DFT results

C$_{18}$H$_{8}$N$_{4}$O$_{2}$ in C2/m, no. 12 by r2SCAN+D3(BJ)-ATM -> cell volume (Z = 2) 619.0 Å³
Nb2Cr4C3 in C2/m by r²SCAN -> unit cell volume (18 atoms) 221.6 Å³
Zn$_{2}$KBO$_{3}$Br$_{2}$ in R32, no. 155 by MS1 -> cell volume (hexagonal axes) 620.0 Å³, number of atoms in the cell 27, volume per atom 22.96 Å³
Au3Ag7 in C2/m by HSE06 -> unit-cell volume 352.4 Å³, number of atoms in the cell 20
Li3AsSe3S in Cm by PET-MAD-S 1.6 (machine-learned potential) -> unit-cell volume 367.6 Å³, number of atoms in the cell 16
barium osmium oxide (BaOs$_{2}$O$_{6}$) in P$\bar{3}$1m, no. 162 by r²SCAN -> unit-cell volume 136.3 Å³, number of atoms in the cell 9
Ta-Ti-Co-Al compound TaTiCo$_{4}$Al$_{10}$ in C2/m, no. 12 by HISS -> conventional cell volume 437.7 Å³, number of formula units Z 2
Sn$_{4}$SSe$_{2}$Te in Pmmm, no. 47 by rev-vdW-DF2 -> unit cell volume 231.0 Å³, number of atoms in the cell 8
iron cobalt nitride (Fe$_{2}$CoN) in C222$_{1}$, no. 20 by r²SCAN -> unit cell volume (Z = 4) 163.4 Å³
rock-salt gallium mononitride by PBEsol -> unit cell volume (Z = 4) 76.50 Å³
Rn in Im$\bar{3}$m, no. 229 by HSE06+D3 -> volume of the conventional unit cell (2 atoms) 153.4 Å³, volume per atom 76.71 Å³
HfV2N in P4/nmm by PET-OMat-S (machine-learned potential) -> cell volume (8 atoms) 103.1 Å³, volume per atom 12.89 Å³
Sr2BiSbO6 in R-3 by SevenNet-0 (machine-learned potential) -> unit-cell volume (hexagonal axes, 30 atoms) 458.7 Å³
barium calcium gallium phosphide (BaCaGa$_{4}$P$_{4}$) in P$\bar{3}$m1, no. 164 by PBE -> cell volume (10 atoms) 228.3 Å³, volume per atom 22.83 Å³
tantalum selenide (Ta$_{5}$Se$_{2}$) in P4/mnc, no. 128 by r2SCAN+rVV10 -> unit-cell volume (Z = 10) 1360 Å³
Ru$_{3}$FeCa$_{2}$Si$_{2}$P$_{2}$ in Iba2, no. 45 by PBEsol -> volume of the conventional unit cell 624.3 Å³, number of formula units Z 4
Ge$_{4}$S$_{7}$Se in P3m1, no. 156 by PET-MAD-S 1.6+D3(BJ) (machine-learned potential) -> cell volume V 240.1 Å³, number of formula units Z 1, volume per atom 20.01 Å³
Hf2NiZnN in P4/nmm by r²SCAN -> volume of the unit cell (Z = 2) 137.6 Å³
La4Pd3O8 in I4/mmm by PBEsol -> conventional cell volume 428.3 Å³, number of formula units Z 2, volume per atom 14.28 Å³
CaY2SnC in P4/mmm by r²SCAN -> volume of the conventional unit cell 118.8 Å³, number of atoms in the cell 5, volume per atom 23.77 Å³
sodium calcium ruthenium chloride (NaCaRuCl$_{6}$) in P$\bar{3}$1c, no. 163 by r2SCAN+rVV10 -> volume of the conventional unit cell 436.1 Å³, number of atoms in the cell 18, volume per atom 24.23 Å³
K-Ag-Au-Bi compound K$_{4}$AgAuBi$_{2}$ in C2/m, no. 12 by PBE+D3(BJ) -> cell volume 546.7 Å³, number of formula units Z 2
TiSrO$_{2}$Se in Pmm2, no. 25 by PBE -> volume of the conventional unit cell 92.18 Å³, number of atoms in the cell 5, volume per atom 18.44 Å³
La4N2Te3 in Pnma by r2SCAN+rVV10 -> unit-cell volume 1028 Å³, number of atoms in the cell 36
TiZrHf$_{2}$Sr$_{4}$O$_{12}$ in P4/m, no. 83 by PBE -> volume of the conventional unit cell 272.0 Å³, number of formula units Z 1
NiZrSiTe in P4/nmm, no. 129 by r²SCAN -> cell volume 142.2 Å³, number of formula units Z 2
cobalt indium tantalum sulfide (CoInTaS$_{3}$) in P2$_{1}$/m, no. 11 by r²SCAN -> unit cell volume 243.4 Å³, number of atoms in the cell 12
CaTiS$_{3}$ (calcium titanium sulfide) in Pnma, no. 62 by r²SCAN -> unit cell volume (20 atoms) 398.8 Å³
Pd-Hg compound Pd$_{4}$Hg$_{3}$ in Immm, no. 71 by HSE06 -> unit-cell volume (Z = 2) 240.2 Å³
BaCaV2O6 in P-6m2 by PBE -> conventional cell volume 130.8 Å³, number of formula units Z 1
cadmium manganese titanium oxide (CdMn$_{2}$TiO$_{6}$) in R3, no. 146 by MACE-MPA-0 (machine-learned potential) -> cell volume (hexagonal axes, Z = 3) 342.7 Å³
europium manganese arsenide (EuMn$_{2}$As$_{2}$) in P$\bar{3}$m1, no. 164 by r²SCAN -> cell volume V 111.1 Å³, number of atoms in the cell 5